First-principles data

- AsPO2F2 [#1]: rVV10 cell volume 93.58 Å³, number of atoms in the cell 6
- ScGaO3 [R32]: PBEsol cell volume (hexagonal axes, 30 atoms) 319.0 Å³
- Nb4Ir [#87]: PBEsol cell volume 167.4 Å³, number of atoms in the cell 10
- covellite copper(II) sulfide: B3LYP cell volume 218.0 Å³, number of formula units Z 6
- anosovite-type tantalum(V) nitride: MACE-MPA-0 (machine-learned potential) cell volume 413.4 Å³, number of atoms in the cell 32
- Zr2MoN3 [#164]: PET-OMat-S (machine-learned potential) cell volume (6 atoms) 68.55 Å³
- Ge3Si [#160]: GFN1-xTB (tight binding) cell volume (hexagonal axes) 284.8 Å³, number of formula units Z 3
- AgSnF3 [#1]: PBEsol cell volume 77.57 Å³, number of formula units Z 1
- B4C (boron carbide) [#8]: r²SCAN cell volume (Z = 6) 216.6 Å³, volume per atom 7.220 Å³
- MgZn5Te6 [#156]: SevenNet-0 (machine-learned potential) cell volume 364.6 Å³, number of formula units Z 1
- Si3H3OBr7·H2O [#1]: r2SCAN+D4 cell volume (Z = 1) 420.9 Å³
- BaAg2SiS4 [#121]: PET-OMat-S+D3(BJ) (machine-learned potential) cell volume 359.0 Å³, number of formula units Z 2
- EuRu4P12 [#204]: r²SCAN cell volume (34 atoms) 525.3 Å³, volume per atom 15.45 Å³
- Sc3ZrAl8 [#160]: r²SCAN cell volume (hexagonal axes, Z = 3) 642.6 Å³
- Ba2Sr2Cu2Fe2O9 [#123]: r²SCAN cell volume (17 atoms) 233.9 Å³
- InO (indium monoxide) [#139]: rev-vdW-DF2 cell volume 117.1 Å³, number of atoms in the cell 8, volume per atom 14.64 Å³
- CrRh6Pd [P4/mmm]: PBEsol cell volume 107.0 Å³, number of atoms in the cell 8
- Nb5Zn [#189]: r2SCAN+SOC cell volume (6 atoms) 106.7 Å³
- MgHg2Zn2Se5 [#119]: r²SCAN cell volume 520.5 Å³, number of formula units Z 2
- CuP2SbSe6 [#5]: r2SCAN+D3(BJ) cell volume 488.4 Å³, number of formula units Z 2
- RbMnUTe3 [#11]: r2SCAN+rVV10 cell volume 440.9 Å³, number of formula units Z 2
- BaFe2Ga5 [#71]: PBEsol cell volume 293.6 Å³, number of formula units Z 2
- SrFe2OS2 [Pmmn]: r²SCAN cell volume 224.6 Å³, number of atoms in the cell 12
- Cs2NiF4 [#139]: PBE+U cell volume (Z = 2) 269.9 Å³
- GaB2N2As [#156]: LDA cell volume (Z = 1) 60.77 Å³, volume per atom 10.13 Å³
- ZnIn2SnN4 [#121]: PBE0 cell volume (16 atoms) 231.3 Å³
- Ni5Pt6Sb [#71]: r²SCAN cell volume (Z = 2) 333.6 Å³, volume per atom 13.90 Å³
- Al4NAsSb2 [#160]: PET-OMat-S (machine-learned potential) cell volume (hexagonal axes) 552.6 Å³, number of formula units Z 3
- ZnMn2GeO6 [#146]: r2SCAN+U cell volume (hexagonal axes) 304.5 Å³, number of formula units Z 3
- Hg2O (mercury(I) oxide) [#224]: r²SCAN cell volume (Z = 2) 140.0 Å³, volume per atom 23.33 Å³
- SrAuAl [#62]: r²SCAN cell volume 282.9 Å³, number of atoms in the cell 12
- TiWTaAl [#216]: AM05 cell volume 254.9 Å³, number of atoms in the cell 16, volume per atom 15.93 Å³